Mg₂MnHgTe₄ (space group #156) was studied in M11 (remark: not the ground state), where its total spin moment equals 5.00 μB/formula unit. Within r²SCAN, Ac₂AgPuO₈ (space group #2) is found to have a magnetic moment of 1.00 μB per formula unit. Within PBEsol, TiTaCo₃Al₃ (space group #115) is found to have a net moment per formula unit of 0.29 μB. MnPtTe (space group #160) was studied in PBEsol, where its total magnetic moment per formula unit equals 0.00 μB. Within r2SCAN+U, CuAsO₄ (space group #15) is found to have a total spin moment of 0.00 μB per formula unit. rock-salt TmAs (space group Fm-3m) was studied in PBEsol+SOC (remark: other calculations of this phase find no net moment), where its net moment per formula unit equals 1.42 μB. La₂NiHfO₆ (space group #14) was studied in r2SCAN+U, where its magnetic moment equals 0.00 μB/formula unit. AgMnCl4 (space group Fdd2) was studied in r2SCAN+U, where its magnetic moment per formula unit equals 4.00 μB. Within r2SCAN+rVV10, BaTe₃ (space group #113) is found to have a net magnetic moment of 0.00 μB per formula unit. inverse Heusler Mn₂NiIn was studied in r²SCAN, where its magnetic moment equals 0.30 μB/formula unit. InIrO (space group #2) was studied in r²SCAN, where its magnetic moment equals 0.00 μB per formula unit. ZrSnF₈ (space group #84) was studied in r²SCAN, where its total spin moment equals 0.00 μB per formula unit. Within r²SCAN, SrAuSn₂ (space group #63) is found to have a net moment of 0.00 μB/formula unit. Within PBEsol, Cu2NiSnO4 (space group P2/m) (remark: other calculations of this phase find no net moment) is found to have a total spin moment of 2.0 μB per formula unit. Within GAM, FeCo₂Al₃ (space group #123) (remark: other calculations of this phase find no net moment) is found to have a magnetic moment per formula unit of 0.62 μB. BaCaSi (space group #62) was studied in r²SCAN, where its magnetic moment per formula unit equals 0.00 μB. Within r2SCANh, Zn4Al4Mo3O16 (space group P63mc) is found to have a magnetic moment per formula unit of 0.00 μB. Within r²SCAN, UB₁₂ (space group #225) is found to have a net magnetic moment of 0.00 μB/formula unit. Mn3FeB4 (space group Imm2) was studied in PBE, where its total spin moment equals 6.78 μB/formula unit. ScMnSi₂ (space group #59) was studied in r²SCAN, where its net magnetic moment equals 0.00 μB per formula unit. Within r2SCAN+rVV10, Ba₂SeO₅ (space group #107) is found to have a magnetic moment per formula unit of 0.00 μB. NiHfF₆ (space group #225) was studied in PBEsol (remark: other calculations of this phase find no net moment), where its total magnetic moment equals 2.0 μB per formula unit. Tl3AlCr2Se6 (space group C2/m) was studied in r²SCAN, where its magnetic moment per formula unit equals 6.01 μB. Within r²SCAN, Gd₃GaO₆ (space group #36) (remark: the magnetic order is undecided) is found to have a magnetic moment of 0.00 μB per formula unit.